{"formula": "AgIrO8S2", "sg": "C2/m, monoclinic", "case": "Ir_i center", "xc": "DFT-HSE06", "transition level above valence band (+3/0) [eV]": 0.29, "transition level below conduction band (+3/0) [eV]": 3.33, "transition level above valence band (0/-1) [eV]": 3.11, "transition level below conduction band (0/-1) [eV]": 0.51}